Ag2BeGeS4 in I-4 was studied in PBEsol, with the gap widened to HSE06's, where its high-frequency dielectric constant with the band gap corrected to the HSE06 value equals 6.2 and its static relative permittivity εr with the bandgap opened to match HSE06 equals 9.0.
zinc-blende InP in F-43m was studied in PBEsol, with the gap widened to HSE06's, where its high-frequency dielectric constant with the band gap corrected to the HSE06 value equals 9.2 and its static relative permittivity εr with the bandgap opened to match HSE06 equals 11.9.
Within PBEsol, with the gap widened to HSE06's, Zn2SnSiP4 in I-4 is found to have a high-frequency dielectric constant with the band gap corrected to the HSE06 value of 9.8 and a static relative permittivity εr with the bandgap opened to match HSE06 of 11.9.
Within PBEsol, with the gap widened to HSE06's, Si11As4 in F-43m (carriers: both) is found to have a high-frequency dielectric constant with the band gap corrected to the HSE06 value of 12.6 and a static relative permittivity εr with the bandgap opened to match HSE06 of 13.0.